{"formula": "ZrTiPd4", "sg": "Cmmm, orthorhombic", "xc": "MACE-MPA-0 (machine-learned potential)", "elastic Debye temperature θD [K]": 272.1}
{"formula": "La2LuScO6", "sg": "P-6m2, hexagonal", "xc": "PBEsol", "elastic Debye temperature θD [K]": 412.2}
{"formula": "In2ScTi5Ag4", "sg": "I4/mmm, tetragonal", "xc": "SevenNet-0 (machine-learned potential)", "elastic Debye temperature θD [K]": 201.3}
{"formula": "ZrCoGa2", "sg": "Cmcm, orthorhombic", "xc": "r²SCAN", "elastic Debye temperature θD [K]": 418.3}
{"formula": "TiNbAlC", "sg": "P6_3mc, hexagonal", "xc": "PET-OMAD-S (machine-learned potential)", "elastic Debye temperature θD [K]": 613.4}
{"formula": "CrMnAl", "sg": "I4mm, tetragonal", "xc": "r²SCAN", "elastic Debye temperature θD [K]": 691.6}
{"formula": "CaLa2Zn", "sg": "P4/mmm", "xc": "PBEsol", "elastic Debye temperature θD [K]": 188.1}
{"formula": "Ta3Al5", "sg": "Cmmm, orthorhombic", "xc": "r²SCAN", "elastic Debye temperature θD [K]": 399.1}